Calculations on triclinic C<sub>15</sub>H<sub>22</sub>AlNO (space group P-1) with r2SCAN+rVV10 yield an energy above the convex hull of 244 meV/atom, a cohesion energy of 4.57 eV/atom and a theoretical density of 1.22 g/cm3.

With r2SCAN+rVV10, we obtain for tetragonal ordered InTe<sub>0.5</sub>Se<sub>0.5</sub> (space group P4mm) a DOS at E<sub>F</sub> with SOC of 0.38 per eV per atom.

Calculations on tetragonal intermetallic LiTa<sub>2</sub>Ru<sub>3</sub> (space group P4/mmm) with r²SCAN yield an interband part of Im ε(ω) at a photon energy of 0.5 eV of 26, an interband part of Im ε(ω) at a photon energy of 0.75 eV of 17, an interband part of Im ε(ω) at a photon energy of 1 eV of 18, an interband part of Im ε(ω) at a photon energy of 1.25 eV of 25, an interband part of Im ε(ω) at a photon energy of 1.5 eV of 31 and an interband part of Im ε(ω) at a photon energy of 2 eV of 31.

With GGA-PBEsol, we obtain for GeSiO4 (space group P-421m) an electron effective mass of 0.34 mₑ.